{"compound": "monoclinic TaW2", "space_group": "C2/m, monoclinic", "method": "DFT-r2SCAN", "electron occupation of the 5d subshell per tantalum atom": 4.0, "occupied Ta 5d band centre relative to EF [eV]": -2.25, "electron occupation of the 5d subshell per tungsten atom": 5.0, "occupied W 5d band centre relative to EF [eV]": -2.51}
{"compound": "monoclinic Sc2CuPdAl2", "space_group": "C2/m, monoclinic", "method": "DFT-PBEsol", "elastic-constant Debye temperature TD [K]": 451.1}
{"compound": "monoclinic Sc2Se2S", "space_group": "C2/m, monoclinic", "method": "r²SCAN + SOC", "remark": "The undoped crystal's own electrons and holes change the coefficient by 10 μV/K or more up to 10¹⁸ per cm³ at 900 K, and the second set's often at heavier doping and lower temperature too. Those values hang on the gap, and on giving electrons and holes the same relaxation time. r2SCAN usually makes a gap too narrow. HSE06 gives these bands a gap of 1.41 eV", "undoped thermopower S at 600 K with relaxation time inversely proportional to the DOS [μV K⁻¹]": 266, "undoped thermopower S at 900 K with relaxation time inversely proportional to the DOS [μV K⁻¹]": 142}
{"compound": "triclinic C6H12N4OS", "space_group": "P-1, triclinic", "method": "DFT-HSE06", "theoretical minimum direct energy gap [eV]": 3.72, "theoretical band gap with SOC [eV]": 3.64}
{"compound": "trigonal Sn3Te2Se", "space_group": "P-3m1, trigonal", "system": "(0001) slab, a half layer of Se termination above Sn", "method": "r²SCAN+rVV10", "tensile surface stress τ averaged over in-plane directions [N/m]": 0.7}
{"compound": "AgPb2Cu2V3O12", "space_group": "I41/a", "system": "temperature: 300", "method": "Boltzmann equation in r²SCAN+U", "mean relative phonon linewidth at room temperature (r2SCAN+U) [%]": 7.4, "fraction of the lattice thermal conductivity from wave-like tunneling at room temperature in r2SCAN with a Hubbard U correction [%]": 79}
{"compound": "tetragonal Nb2WMo", "space_group": "P4mm, tetragonal", "method": "WC", "density of states within about 0.2 eV of the Fermi energy [states/eV per atom]": 0.600, "mean Fermi speed [10⁵ m/s]": 7.280}
{"compound": "tetragonal Sr5Bi2O2", "space_group": "P4/mmm, tetragonal", "system": "(101) slab, a half layer of Bi termination above Sr", "method": "r²SCAN+rVV10", "vertical relaxation of surface bismuth (negative towards the centre of the slab) [Å]": -0.29}
{"compound": "orthorhombic DyFe6Sn6", "space_group": "Cmcm, orthorhombic", "method": "DFT-r2SCAN", "total magnetization excluding 4f moments [μB per formula unit]": 0.00}
{"compound": "rhombohedral MgCdSe2", "space_group": "R3m, rhombohedral", "system": "(11-20) slab, MgCdSe2 termination above MgCdSe2", "method": "r²SCAN+rVV10", "tensile surface stress τ averaged over in-plane directions [N/m]": 0.2}
{"compound": "rhombohedral HgGaSbS", "space_group": "R3m, rhombohedral", "method": "SevenNet-l3i5 (machine-learned potential)", "C44 [GPa]": 15.55, "Hill-averaged Poisson ratio": 0.298, "polycrystalline longitudinal sound velocity [km/s]": 3.046, "polycrystalline shear wave velocity [km/s]": 1.634, "elastic-constant Debye temperature TD [K]": 177.7}
{"compound": "Cd3Hg3S4Te2", "space_group": "P3m1", "method": "DFT-PBEsol", "C44 [GPa]": 12.08, "Hill-averaged Poisson ratio": 0.371, "polycrystalline longitudinal sound velocity [km/s]": 3.292, "polycrystalline shear wave velocity [km/s]": 1.489, "elastic-constant Debye temperature TD [K]": 164.8}